Simulation summary

formula	symmetry	case	functional	remark	result
alpha-quartz silica	P3<sub>2</sub>21	Ga<sub>Si</sub>–Hf<sub>Si</sub> complex	PBE0	Ga_Si–Hf_Si(0) has rearranged away from the named sites; Ga_Si–Hf_Si(-1) is lower with its parts further apart	transition level above valence band (0/-1) 2.30 eV
Mg2(SeO3)F2	Pnma	F on O's site, site 4c at 0.16 0.25 0.1	HSE06 hybrid DFT	-	transition level above valence band (+1/0) 2.52 eV; transition level below conduction band (+1/0) 4.29 eV; transition level above valence band (0/-1) 4.27 eV; transition level below conduction band (0/-1) 2.54 eV
Mg2AsN3	Cmc21	Mg on As's site	r²SCAN with HSE06 band edges	-	transition level above valence band (-2/-3) 3.06 eV; transition level below conduction band (-2/-3) 1.04 eV
rutile-type zinc fluoride	-	Cu<sub>i</sub> center	r²SCAN with HSE06 band edges	-	transition level above valence band (+3/+2) 0.51 eV; transition level below conduction band (+3/+2) 5.64 eV; transition level above valence band (+2/+1) 2.97 eV; transition level below conduction band (+2/+1) 3.18 eV
Cd2SeS	P-4m2	Se vacancy	r²SCAN+rVV10 with HSE06 band edges	further charges may be stable	transition level above valence band (+2/0) 0.91 eV; transition level below conduction band (+2/0) 0.85 eV
ordered AgGaTe<sub>1.5</sub>Se<sub>0.5</sub>	C2	F<sub>Te</sub> center, Wyck. 2a, frac. coords. 0 0.71 0	r²SCAN+rVV10 with HSE06 band edges	-	transition level above valence band (+1/-1) 0.74 eV; transition level below conduction band (+1/-1) 0.52 eV
LaSb<sub>3</sub>Te<sub>6</sub>	P2<sub>1</sub>/m	Te<sub>i</sub> center	r²SCAN+rVV10 with HSE06 band edges	-	transition level above valence band (+2/0) 0.12 eV; transition level below conduction band (+2/0) 0.71 eV
ferroelectric orthorhombic hafnium oxide	-	Zr<sub>Hf</sub>–V<sub>Hf</sub> complex	HSE06 hybrid DFT	the host may rearrange around Zr_Hf–v_Hf(-1); Zr_Hf–v_Hf can rearrange into a lower defect	transition level above valence band (-1/-2) 1.83 eV; transition level below conduction band (-1/-2) 4.25 eV
SbPS4	P-1	interstitial Sb	HSE06 hybrid DFT	further charges may be stable	transition level above valence band (+3/0) 1.46 eV; transition level below conduction band (+3/0) 1.29 eV; transition level above valence band (0/-1) 1.58 eV; transition level below conduction band (0/-1) 1.16 eV
CsPrS2	R-3m	Cl on S's site	HSE06 hybrid DFT	further charges may be stable; 4f levels left out	transition level above valence band (+1/0) 2.96 eV; transition level below conduction band (+1/0) 0.04 eV
ordered AgIn<sub>0.5</sub>Ga<sub>0.5</sub>O<sub>2</sub>	P-3m1	N<sub>O</sub> center, 2d site at (1/3, 2/3, 0.42)	r²SCAN with HSE06 band edges	further charges may be stable	transition level above valence band (0/-1) 0.76 eV; transition level below conduction band (0/-1) 0.99 eV
CaGeO3 perovskite	Pnma	interstitial Ca	r²SCAN with HSE06 band edges	further charges may be stable	transition level above valence band (+2/+1) 3.80 eV; transition level below conduction band (+2/+1) 0.09 eV; transition level above valence band (+1/0) 3.86 eV; transition level below conduction band (+1/0) 0.02 eV